Simulation summary

monoclinic Y8RuAu2 [C2/m] | r²SCAN | net spin moment (with spin-orbit coupling): 0.64 μB per formula unit
monoclinic Hf2V3Ga4 [P21/c] | r²SCAN | net spin moment (with spin-orbit coupling): 0.94 μB per formula unit
hexagonal Sc6GaSn2 [P-62m] | r²SCAN | net spin moment (with spin-orbit coupling): 5.12 μB per formula unit
monoclinic Cs6Au2I2Cl [C2/m] | r2SCAN+rVV10 | net spin moment (with spin-orbit coupling): 0.99 μB per formula unit
tetragonal WNi12Al3 [P4/mmm] | r²SCAN | net spin moment (with spin-orbit coupling): 1.11 μB per formula unit
tetragonal Ag2MgSbS4 [I-4] | r2SCAN+rVV10 | net spin moment (with spin-orbit coupling): 0.83 μB per formula unit
Rb2ThF7 [C2/c] | r²SCAN | net spin moment (with spin-orbit coupling): 1.00 μB per formula unit
rhombohedral BaYbAsCl [R3m] | r2SCAN+rVV10 | net spin moment (with spin-orbit coupling): 0.09 μB per formula unit
Hf6Zn6N [Fd-3m] | r²SCAN | net spin moment (with spin-orbit coupling): 1.62 μB per formula unit
Ti12Sb3Te [Pmmm] | r²SCAN | net spin moment (with spin-orbit coupling): 9.16 μB per formula unit
tetragonal Ti4BiSb [I4mm] | r²SCAN | net spin moment (with spin-orbit coupling): 1.77 μB per formula unit
orthorhombic V3Rh3Ir2 [Immm] | r²SCAN | net spin moment (with spin-orbit coupling): 1.83 μB per formula unit
monoclinic Ba4IrAu [C2/c] | r2SCAN+rVV10 | net spin moment (with spin-orbit coupling): 0.48 μB per formula unit
hexagonal La6NiSb2 [P-62m] | r2SCAN+rVV10 | net spin moment (with spin-orbit coupling): 0.93 μB per formula unit
monoclinic Sc8IrAg2 [C2/m] | r²SCAN | net spin moment (with spin-orbit coupling): 0.85 μB per formula unit
monoclinic Ba8Rh3Au2 [C2/m] | r²SCAN | net spin moment (with spin-orbit coupling): 0.59 μB per formula unit